Simulation summary

[r2SCAN+rVV10 shifted to the HSE06 gap] C16H32N2O9 (C2): refractive index at long wavelengths = 1.63, electronic permittivity = 2.65, refractive index at 589 nm = 1.64, birefringence at long wavelengths = 0.012, birefringence at 589 nm = 0.012, Abbe number = 76
[r2SCAN with HSE06 band edges] LaAgOTe (P4/nmm), Te on O's site (remark: further charges may be stable): zero phonon line (hole capture at charge -2) = 1.93 eV, relaxation energy (hole capture at charge -2) = 0.41 eV, mean phonon energy (hole capture at charge -2) = 16 meV, lower bound on the Huang Rhys factor (hole capture at charge -2) = 25.9, classical barrier to nonradiative capture (hole capture at charge -2) = 1.41 eV, emission peak if radiative (hole capture at charge -2) = 1.52 eV
[SevenNet-0 (machine-learned potential)] Y3Sc5N8 (#6), neutral vacant N site (site 1 of 8), 32-atom cell, from the pure elements: defect formation energy = 3.57 eV
[r2SCAN+rVV10] SnSTe (#12): calculated band gap = 0.00 eV
[r2SCAN meta-GGA] MgZn3F8 (Cm): isochoric specific heat at 298 K = 0.685 J/(g K)
[r2SCAN with HSE06 band edges] tetragonal scheelite BiVO4 (I41/a), Si on V's site (remark: further charges may be stable): transition level above valence band (+1/-1) = 0.38 eV, transition level below conduction band (+1/-1) = 2.91 eV
[r2SCAN with HSE06 band edges] AgBi2InS5 (#36), substitutional Sr on the Ag site: transition level above valence band (+1/0) = 1.85 eV, transition level below conduction band (+1/0) = 0.01 eV
[HSE06 hybrid DFT] AgCu2PS4 (#121): calculated band gap = 2.56 eV
[optPBE-vdW] FeSb2O6 (#136), neutral vacant O site (site 1 of 2), 36-atom cell: density of states within about 0.4 eV of the Fermi level = 0.243 states/eV per atom, spin polarisation near the Fermi level = -71.13 %, net spin moment of the cell = 17.08 μB, largest spin moment on one atom = 3.743 μB
[r2SCAN meta-GGA] BaZr3N4 (#194): mean Bader basin volume (Ba) = 21.2 Å³, mean Bader basin volume (Zr) = 11.4 Å³, mean Bader basin volume (N) = 13.8 Å³
[rev-vdW-DF2] As2Se5 (#12): energy of formation = -0.03 eV per atom
[mBEEF] Ba3Bi2N7 (#139), on the lattice of Ba3Bi2O7: density of states within about 0.4 eV of the Fermi level = 1.065 states/eV per atom
[r2SCAN+rVV10] Cs2NaGdP2 (#72): mean field temperature = 10 K, Curie Weiss temperature = 10 K, magnon bandwidth = 1.5 meV
[r2SCAN meta-GGA] Ir6In5B2 (#189): states at the Fermi level = 0.55 per eV per atom
[vdW-DF3-opt2] SrTi2Ir3 (#123): energy of formation = -0.66 eV per atom
[r2SCAN+rVV10 with HSE06 band edges] P-4m2 InGaSb2 (100) [zincblende (110)]/I-42d ZnSnP2 (110) heterojunction: valence offset (film less substrate) = 0.509 eV, conduction offset (film less substrate) = -1.10 eV
[r2SCAN+rVV10] Sr2ZnP2 (#36), at 300 K: median speed (heat carriers along the best direction) = 2.0 km/s, median lifetime (heat carriers along the best direction) = 4.3 ps
[r2SCAN meta-GGA] K2AgAuH6 (I4/mmm): electron density of states mass = 4.0 m_e, effective density of conduction states at 300 K = 2e+20 per cm³, distance to the next conduction band = 1.18 eV, hole mass = 0.31 m_e, hole density of states mass = 0.87 m_e, effective density of valence states at 300 K = 2e+19 per cm³
[HSE06+D3(BJ)] HfSe3 (P21/m), +2.25% shear strain between [100] and [010]: lowest optical phonon at the zone centre (negative if imaginary) = 51.70 cm⁻¹
[r2SCAN meta-GGA] ordered MgTe0.25S0.75 (#8): shear modulus (Hill average) = 18.32 GPa, Young's modulus (Hill average) = 49.21 GPa, energy of mixing from MgTe and MgS in the P63mc structure = 50.89 meV/atom, Poisson's ratio (Hill average) = 0.343, longitudinal speed of sound in a polycrystal = 5.373 km/s, transverse speed of sound in a polycrystal = 2.624 km/s
[HSE06 hybrid DFT] SbSeS5 (#1): calculated band gap = 2.38 eV
[r2SCAN meta-GGA] Hf2TiRh5 (Pbam): field gradient Vzz (Hf) = -2.28 ×10²¹ V/m², field gradient's asymmetry (Hf) = 0.43, quadrupole coupling size (Hf) = 186 MHz, highest NQR line (Hf) = 39.0 MHz, field gradient Vzz (Ti) = 2.60 ×10²¹ V/m², field gradient's asymmetry (Ti) = 0.71
[r2SCAN+rVV10 with HSE06 band edges] Cmcm BaPd (010) on an I-43d Sc4C3 (100) substrate (remark: this method failed a lab check: a barrier's change between two metals on one substrate): electron barrier = 0.711 eV, hole barrier = 0.258 eV
[HSE06+D3] SrCl2 (#166): density = 2.860 g/cm³, mean distance to the nearest neighbour = 2.929 Å, lattice constant a = 4.603 Å, lattice constant c = 30.10 Å, mean distance from the Cl site to its 3 nearest neighbours = 2.935 Å [experimental value: SrCl2 (Fm-3m): density = 3.1 g/cm³]